First-principles data

* Ti4ScSe8 (C2, #5): r2SCAN, quasi-harmonic to first order linear thermal expansivity α averaged from 300 K to 1000 K using the r2SCAN meta-GGA 8.6 ×10⁻⁶ K⁻¹